{"compound": "tetragonal Sn2HgMgAs4", "space_group": "I-4", "system": "Al-on-Mg substitution", "method": "r2SCAN+rVV10 with HSE06 band edges", "remark": "further charges may be stable", "charge-state transition level (+/0) referenced to the VBM [eV]": 0.45, "charge-state transition level (+/0) under the CBM [eV]": 0.00}
{"compound": "Hf4PtPd", "space_group": "P4/mmm", "method": "MN12-L", "electronic density of states near the Fermi level (within about 0.2 eV) [states/eV per atom]": 0.525}
{"compound": "cubic tetranickel nitride (Ni4N)", "space_group": "Pm-3m", "system": "-1.2% biaxial strain parallel to (001)", "method": "PBEsol+DMFT", "largest local d moment surviving at long times in the paramagnet [μB]": 0.789, "largest instantaneous d-electron local moment [μB]": 1.068}
{"compound": "cubic calcium difluoride (CaF2)", "space_group": "Fm-3m", "system": "Mg-on-Ca substitution, optimal growth conditions for forming the defect", "method": "r2SCAN with HSE06 band edges", "remark": "further charges may be stable", "defect formation energy at the valence band maximum (q = 0) [eV]": 0.86, "defect formation energy at the valence band maximum (q = -1) [eV]": 10.61, "defect formation energy at the valence band maximum (q = -2) [eV]": 19.31}
{"compound": "monoclinic PuCa2SrSe4", "space_group": "P2/m", "method": "r2SCAN+rVV10", "EFG V_zz (Sr) [×10²¹ V/m²]": -0.56, "η_Q(Sr)": 0.38, "absolute value of the nuclear quadrupole coupling constant of strontium [MHz]": 4.14, "highest nuclear quadrupole resonance frequency of strontium [MHz]": 0.681}
{"compound": "trigonal HgLiNaO2", "space_group": "P3m1", "method": "r2SCAN shifted to the HSE06 gap", "calculated optical absorption onset relative to E_g [eV]": 0.01, "direct absorption edge (α = 10 μm⁻¹) [eV]": 2.11, "optical absorption coefficient for vertical transitions at a wavelength of 589 nm [per μm]": 10, "ideal PCE at 0.5 μm absorber thickness (direct transitions only) [%]": 32.5}
{"compound": "zincblende gallium(III) antimonide", "method": "PET-OMAD-S (machine-learned potential)", "isotropic shear modulus μ (Hill approximation) [GPa]": 26.31, "isotropic Young's modulus in the Voigt–Reuss–Hill (VRH) scheme [GPa]": 66.76, "elastic stiffness constant C11 [GPa]": 71.03, "elastic stiffness constant C12 [GPa]": 36.57, "elastic stiffness constant C44 [GPa]": 34.95, "Poisson's ratio ν_H in the Hill approximation": 0.269, "observed": "shear modulus = 35.4 GPa (zincblende, isotropic polycrystal average), Young's modulus = 76 GPa (cubic, 298 K), C11 = 88.5 GPa (ZnS type, single crystal, adiabatic), C12 = 40.2 GPa, C44 = 43.2 GPa (zinc blende, 300 K), Poisson's ratio = 0.31 (zincblende)"}
{"compound": "rhombohedral Mn4LaS8", "space_group": "R-3m", "method": "r2SCAN meta-GGA", "calculated bandgap energy [eV]": 0.00}
{"compound": "trigonal Cd2EuP2", "space_group": "P-3m1", "method": "r2SCAN+rVV10", "formation enthalpy [eV per atom]": -0.76}
{"compound": "tetragonal Au7InGe2", "space_group": "I4/mmm", "system": "(100) face, film thickness 8.7 Å", "method": "optPBE-vdW", "remark": "doubtful: the cells may differ in a second way, such as a distortion that only some of them made, so their differences needn't come from the stated change", "WF [eV]": 4.68}
{"compound": "orthorhombic Pt2EuLa", "space_group": "Amm2", "method": "r2SCAN meta-GGA", "PDOS(E_F) of lanthanum 5d orbitals per eV per atom of La": 0.73, "PDOS(E_F) of lanthanum 4f orbitals per eV per atom of La": 0.068, "PDOS(E_F) of europium 5d orbitals per eV per atom of Eu": 0.52, "PDOS(E_F) of europium 4f orbitals per eV per atom of Eu": 0.79, "PDOS(E_F) of platinum 5d orbitals per eV per atom of Pt": 0.12}
{"compound": "AgFeO2", "space_group": "C2/c", "system": "(001) surface, 9.9 Å film", "method": "CHGNet 0.3.0 (machine-learned potential)", "surface energy γ [J/m^2]": 0.37}
{"compound": "orthorhombic LaSiF", "space_group": "Cmcm", "method": "r2SCAN meta-GGA", "EFG V_zz (F) [×10²¹ V/m²]": 1.15, "η_Q(F)": 0.15}
{"compound": "orthorhombic CuSmBaS3", "space_group": "Cmcm", "method": "r2SCANh, of the electrons alone, at long wavelengths", "linear birefringence": 0.169, "optical index n": 2.398}
{"compound": "tetragonal CeC2O6", "space_group": "I-42d", "method": "r2SCAN meta-GGA", "convex hull distance ΔE_hull [meV atom⁻¹]": 0.0, "atomisation energy per atom [eV per atom]": 6.18, "density [g/cc]": 4.13}
{"compound": "PbZrO3", "space_group": "Pbam", "method": "HSE06 hybrid DFT", "calculated lowest direct bandgap [eV]": 3.86}
{"compound": "TiPtZn2", "space_group": "F-43m", "method": "r2SCAN meta-GGA", "perceptual lightness L*": 76, "a* coordinate in CIELAB color space": 3, "CIELAB b*": 7, "chroma in the CIE L*a*b* colour space": 8}
{"compound": "orthorhombic Hf2N2S", "space_group": "Immm", "system": "N antisite on the S site, optimal growth conditions for forming the defect", "method": "r2SCAN with HSE06 band edges", "formation energy with the Fermi level at midgap [eV]": 1.95}
{"compound": "In2Au4PBi", "space_group": "I4/mmm", "method": "DFT (PBEsol)", "minimum optical phonon frequency ω_min at the Γ point (imaginary modes negative) [cm⁻¹]": -29.61}
{"compound": "Ti2Ir2RhPt3", "space_group": "Fmmm", "method": "PET-MAD-S 1.6 (machine-learned potential)", "formation enthalpy [eV per atom]": -0.84}
{"compound": "rhombohedral La2CCl", "space_group": "R-3m", "method": "r2SCAN meta-GGA", "intensity reflection coefficient at 450 nm [%]": 21, "intensity reflection coefficient at 550 nm [%]": 19, "intensity reflection coefficient at 633 nm [%]": 24, "intensity reflection coefficient at 650 nm [%]": 24}
{"compound": "Cs2Cu2CdBr6", "space_group": "C2/m", "method": "r2SCAN+rVV10", "V/N [Å3/atom]": 31.2}
{"compound": "orthorhombic SrBaSi", "space_group": "Pnma", "system": "temp. 300 K", "method": "r2SCAN meta-GGA", "ω at 50% κ_ph accumulation [cm⁻¹]": 30, "ω at 90% κ_ph accumulation [cm⁻¹]": 89}
{"compound": "tetragonal Fe2Sr3O4Cl2", "space_group": "I4/mmm", "method": "r2SCAN+U", "minimum iron–oxygen bond distance d_min [Å]": 2.01, "minimum strontium–oxygen bond distance d_min [Å]": 2.62, "minimum iron–chlorine bond distance d_min [Å]": 2.97}
{"compound": "orthorhombic manganese monoselenide (MnSe)", "space_group": "Amm2", "method": "r2SCAN meta-GGA", "a-axis hole mass m_h,a [m_e]": 0.33, "m*_h,∥c [m_e]": 8.2}
{"compound": "tetragonal CaKAs", "space_group": "P4/nmm", "system": "(100) face, film thickness 12.7 Å", "method": "r2SCAN meta-GGA", "surface electron affinity χ [eV]": 2.22}
{"compound": "Y3Pt", "space_group": "Pnma", "method": "r2SCAN meta-GGA", "formation enthalpy [eV per atom]": -0.76}
{"compound": "rhombohedral Ni3Pt", "space_group": "R-3m", "method": "DFT (PBEsol)", "magnetic moment [Bohr magnetons per atom]": 0.56, "observed": "Ni0.75Pt0.25 (alloy): saturation moment per atom = 0.44 μB"}
{"compound": "P-3m1 PtSe2(0001) on P-31m Li2ZrF6(10-11)", "method": "r2SCAN+rVV10 with HSE06 band edges", "remark": "this method failed a lab check: a barrier's change between two metals on one substrate", "Φ_Bn [eV]": 2.22, "Φ_Bp [eV]": 6.77}
{"compound": "trigonal BiLiSeI2", "space_group": "P3c1", "method": "r2SCAN+rVV10", "barrier height for layer gliding [meV/Å^2]": 1.24, "barrier height for layer gliding (at the higher-barrier gap where there are two) [meV/Å^2]": 1.24}
{"compound": "tetragonal Al3IrCo2", "space_group": "P4/mmm", "method": "r2SCAN meta-GGA", "electronic density of states N(E_F) with SO coupling [per eV per atom]": 0.21, "E_coh (SOC) [eV per atom]": 5.10}
{"compound": "triclinic ZnAg2BaF8", "space_group": "P-1", "method": "r2SCAN meta-GGA", "average Ag Bader charge [e]": 1.24, "average Ba Bader charge [e]": 1.74, "average Zn Bader charge [e]": 1.55, "average F Bader charge [e]": -0.72}